DFT results

| Formula | Symmetry | Method | Result |
|---|---|---|---|
| PtZn2Al | P63/mmc | r2SCAN | volume of the unit cell 123.6 Å³; number of formula units Z 2 |
| Cu2CdSnSe2S2 | C2 | r²SCAN+rVV10 | volume of the conventional unit cell (16 atoms) 359.7 Å³ |
| Be4FeGe | F-43m | r2SCAN | volume of the conventional unit cell 209.1 Å³; number of atoms in the cell 24; volume per atom 8.713 Å³ |
| FeTaTe3 | P21/m | r²SCAN+D3(BJ) | unit cell volume 259.0 Å³; number of atoms in the cell 10 |
| fluorite-type strontium dichloride | Fm-3m | r2SCAN | unit-cell volume 342.0 Å³; number of formula units Z 4 |
| bismuth tellurium iodide | P3m1 | PET-OMat-S+D3(BJ) (machine-learned potential) | conventional cell volume 112.1 Å³; number of atoms in the cell 3; volume per atom 37.38 Å³ |
| CuGe4 | P3121 | BEEF-vdW | unit cell volume 283.8 Å³; number of atoms in the cell 15 |
| Ba2Ag3HgGa6 | P-6m2 | PET-MAD-S 1.6 (machine-learned potential) | conventional cell volume 266.5 Å³; number of atoms in the cell 12; volume per atom 22.21 Å³ |
| Ta2TiMoS8 | Pmm2 | PBE+D3(BJ) | unit-cell volume 219.6 Å³; number of formula units Z 1 |
| Cs2CaH4 | I4/mmm | r2SCAN | unit-cell volume 328.6 Å³; number of formula units Z 2 |
| AlGaMgO4 | R3m | SevenNet-0 (machine-learned potential) | cell volume (hexagonal axes) 221.2 Å³; number of atoms in the cell 21 |
| ZnInF5 | C2/c | LDA | unit cell volume (28 atoms) 368.0 Å³ |
| NbWV4 | F-43m | OFR2 | volume of the conventional unit cell (Z = 4) 345.1 Å³ |
| K3AuGe4 | Pmmn | r²SCAN+rVV10 | cell volume 473.1 Å³; number of atoms in the cell 16 |
| Al2Ga2SbAs3 | Pmm2 | PET-OMat-S (machine-learned potential) | unit cell volume 201.8 Å³; number of formula units Z 1 |
| Au2Ag8Zn | C2/m | PET-MAD-S 1.6 (machine-learned potential) | volume of the unit cell (22 atoms) 377.9 Å³ |
| CsCaP | P4/nmm | PBE | volume of the conventional unit cell 211.9 Å³; number of atoms in the cell 6 |
| Ti3Mo3C2N4 | P-3m1 | PBEsol | unit cell volume (Z = 1) 119.4 Å³; volume per atom 9.950 Å³ |
| Na3Ag3Sb2 | R-3m | PBEsol | volume of the conventional unit cell (hexagonal axes, 24 atoms) 599.0 Å³; volume per atom 24.96 Å³ |
| Cs4BaS3 | Cmcm | PBE | volume of the unit cell (32 atoms) 1748 Å³ |
| Ca2Hf3O8 | C2/m | r2SCAN | cell volume (26 atoms) 366.1 Å³ |
| BaZnAsF | P4/nmm | PBE | cell volume 175.3 Å³; number of formula units Z 2; volume per atom 21.91 Å³ |
| Sr4O3 | P-3m1 | r2SCAN | volume of the unit cell 1634 Å³; number of formula units Z 11 |
| AgCu2PSe4 | I-42m | r2SCAN | unit-cell volume 348.1 Å³; number of atoms in the cell 16 |